formula & symmetry & observed & functional & isochoric heat capacity (50 K) [J/(mol K)] & isochoric heat capacity (100 K) [J/(mol K)] & isochoric heat capacity (200 K) [J/(mol K)] & isochoric heat capacity (298 K) [J/(mol K)] & isochoric heat capacity (600 K) [J/(mol K)] & isochoric heat capacity (1000 K) [J/(mol K)] \\
\hline
B-type scandium oxide (Sc2O3) & C2/m & Sc2O3 (Ia-3): heat capacity = 22.52 cal/(mol K) (298 K) & r2SCAN meta-GGA & 7.5 & 30.5 & 72.5 & 94.5 & 115.5 & 121.5 \\
Ag2MnP2S6 & C2/c & - & r2SCAN+rVV10 & 73 & 140 & 210 & 239 & 264 & 271 \\